Formula  Symmetry  Method  Result
MoTeSe  Cm  G0W0 from r2SCAN  electrons' onset of fast impact ionisation by G0W0 3.04 eV; calculated band gap by G0W0, as the ionisation rates use it 1.16 eV; holes' onset of fast impact ionisation by G0W0 3.3 eV; lifetime of electrons 15 eV above the conduction bottom by G0W0 0.50 fs
NiAu8  I4/mmm, tetragonal  r2SCAN+rVV10  density of states within about 0.2 eV of the Fermi level 0.356 states/eV per atom